Crystal, Symmetry, System, Theory, Result
HfSiCSn, "R3m, No. 160", with the lattice vectors of GeSiCSn, MS2, D(E) averaged from about 0.2 eV below to about 0.2 eV above EF 0.987 states/eV per atom; mean magnitude of the group velocity on the Fermi surface 2.099 10⁵ m/s
Sn8AgSr2, "P4/mmm, No. 123", -, DFT-r2SCAN, mean atomic volume 28.0 Å³/atom